According to HISS, GeP2S in Pmn21 has a calculated band gap by HISS of 1.48 eV and a calculated excess of the least direct gap over the band gap by HISS of 0.11 eV.